When K2SO4 (potassium sulphate) (space group P63mc, hexagonal) is calculated with DFT (PBE), the density is 2.28 g cm⁻³, the decomposition energy (negative if stable) is 28 meV/atom and the cohesive energy is 4.31 eV atom⁻¹. Experimentally, K2SO4 (arcanite, Pnma) has a density of 2.663 g/cm³ (single crystal).